Simulation summary

1. Hf2P2Zr (P4/mbm, No. 127): r²SCAN E above hull 87 meV atom⁻¹, cohesive energy per atom 6.26 eV atom⁻¹, D(EF) 0.34 per eV per atom, γ_band 4.05 mJ/(mol K²), crystal density 9.73 g/cm³, spin-orbit-corrected formation energy per atom -1.220 eV atom⁻¹
2. Mg5Pt2Sr (Immm, No. 71): r²SCAN E above hull 14 meV atom⁻¹, cohesive energy per atom 3.33 eV atom⁻¹, D(EF) 0.54 per eV per atom, γ_band 10.16 mJ/(mol K²), crystal density 5.50 g/cm³, spin-orbit-corrected formation energy per atom -0.599 eV atom⁻¹
3. CoFe3W2 (P6_3/mmc, No. 194): r²SCAN E above hull 197 meV atom⁻¹, cohesive energy per atom 5.67 eV atom⁻¹, D(EF) 0.76 per eV per atom, γ_band 10.74 mJ/(mol K²), crystal density 12.95 g/cm³, spin-orbit-corrected formation energy per atom 0.117 eV atom⁻¹
4. Y2Ni2Pt (Immm): r²SCAN E above hull 83 meV atom⁻¹, cohesive energy per atom 5.33 eV atom⁻¹, D(EF) 0.93 per eV per atom, γ_band 11.00 mJ/(mol K²), crystal density 8.98 g/cm³, spin-orbit-corrected formation energy per atom -0.679 eV atom⁻¹